First-principles data

With r2SCAN+U, we obtain for HfO4Sn (Cmmm) an enthalpy of formation of -2.9 eV atom⁻¹.
Calculations on a random substitutional alloy of Cu2Cd0.5Zn0.5GeTe4 (I-42m) with r2SCAN+rVV10 yield an enthalpy of formation of -0.2 eV atom⁻¹.
With r2SCAN, we obtain for Au2MgSnSr (I-4m2) an enthalpy of formation of -0.7 eV atom⁻¹.
With r2SCAN+rVV10, we obtain for H2NO5Pr (P21) an enthalpy of formation of -1.6 eV atom⁻¹.
With r2SCAN+U, we obtain for AlF6RbV (Imma) an enthalpy of formation of -3.5 eV atom⁻¹.
With LDA, we obtain for Sb4Se2S3 (C2/c) an enthalpy of formation of -0.1 eV atom⁻¹.
With PET-OMat-S (machine-learned potential), we obtain for Pt2SSeTe2 (Pm) an enthalpy of formation of -0.4 eV atom⁻¹.
Calculations on AlAu2InSe4 (I-4) with r2SCAN+rVV10 yield an enthalpy of formation of -0.4 eV atom⁻¹.
With r2SCAN, we obtain for SiSe (silicon monoselenide) (Cmc21) (remark: doubtful: it includes the strain energy of another functional's geometry) an enthalpy of formation of -0.3 eV atom⁻¹.
With r2SCAN+U, we obtain for Cl8NpPb2Tl (P2/m) an enthalpy of formation of -1.7 eV atom⁻¹.
With PBEsol, we obtain for LiSTl (P4/nmm) an enthalpy of formation of -0.8 eV atom⁻¹.
With HSE06, we obtain for LaCl3 (lanthanum(III) chloride) (P63/mmc) an enthalpy of formation of -2.4 eV atom⁻¹. As measured, LaCl3 (P63/m) has a formation enthalpy of -1100 kJ/mol, or -2.86 eV/atom (298 K).
Calculations on Mn2Nb2O9Zn2 (P-3c1) with r2SCAN+U yield an enthalpy of formation of -2.4 eV atom⁻¹.
With r2SCAN, we obtain for InOTa (C2/m) an enthalpy of formation of -1.4 eV atom⁻¹.
With PBEsol, we obtain for WB4 (tungsten tetraboride) (P63/mmc) an enthalpy of formation of -0.3 eV atom⁻¹.
Calculations on TlPr(SeO3)2 (C2/c) with r2SCAN yield an enthalpy of formation of -1.7 eV atom⁻¹.
With r2SCAN+U+rVV10, we obtain for KNiIrCl6 (P312) an enthalpy of formation of -1.1 eV atom⁻¹.
With r2SCAN, we obtain for Ag4Al8Y (I4/mmm) an enthalpy of formation of -0.2 eV atom⁻¹.
Calculations on Li3NaSe6Zr2 (C2) with LAK (remark: doubtful: it includes the strain energy of another functional's geometry) yield an enthalpy of formation of -1.5 eV atom⁻¹.
Calculations on CrNa2Se4Ti (P2/m) with r2SCAN yield an enthalpy of formation of -1.2 eV atom⁻¹.
With r2SCAN, we obtain for Cu3FrS4Ti (P21/m) an enthalpy of formation of -1.0 eV atom⁻¹.
Calculations on Ga5SSb3 (P63/mcm) with PBEsol yield an enthalpy of formation of 0.0 eV atom⁻¹.
With PBEsol, we obtain for AsCsH2 (Cm) an enthalpy of formation of -0.2 eV atom⁻¹.
With r2SCAN+U, we obtain for O6PuSr2U (P21/c) an enthalpy of formation of -3.5 eV atom⁻¹.